Simulation summary

Formula & Symmetry & Case & Method & Remark & Highest zone-center phonon frequency [cm-1] \\
\hline
orthorhombic Si$_{4}$GeSn$_{3}$ & Pmm2 & +0.8% biaxial strain in the (010) plane & GFN1-xTB (tight binding) & without LO-TO splitting & 471 \\
tetragonal NiFeHfSi$_{2}$ & I$\bar{4}$m2 & -2.4% uniaxial strain along [001], other dimensions held & DFT (PBEsol) & without LO-TO splitting & 560 \\
Al2BiSbO8 & Immm & - & DFT (PBEsol) & without LO-TO splitting & 747 \\
PdTl2F5 & P4/mmm & - & SevenNet-l3i5 (machine-learned potential) & without LO-TO splitting & 466 \\
cubic methane & I$\bar{4}$3m & - & r2SCAN+D3(BJ) & without LO-TO splitting & 3151 \\
rhombohedral Mo$_{2}$BaK$_{2}$O$_{8}$ & R$\bar{3}$m & - & DFT (PBEsol) & without LO-TO splitting & 907 \\
tetragonal V$_{2}$ZrCaO$_{8}$ & I$\bar{4}$m2 & - & r2SCAN meta-GGA & without LO-TO splitting & 921 \\
tetragonal RuCoNbSi$_{2}$ & I$\bar{4}$m2 & on the lattice of NbCoNiSi2 & DFT (PBEsol) & without LO-TO splitting & 604 \\
cubic Zr$_{3}$As$_{4}$ & I$\bar{4}$3d & - & r2SCAN meta-GGA & without LO-TO splitting & 221 \\
K2FeF4 & I4/mmm & - & r2SCAN+U & without LO-TO splitting & 425 \\
trigonal Al$_{4}$B$_{2}$As$_{3}$Sb$_{3}$ & P3m1 & - & r2SCAN meta-GGA & doubtful: differences from other cells or methods may come from unequal k-meshes, smearings or other settings; without LO-TO splitting & 621 \\
rhombohedral ScLuB$_{2}$O$_{6}$ & R$\bar{3}$ & +0.5% uniaxial strain along [0001] & r2SCAN meta-GGA & without LO-TO splitting & 1242 \\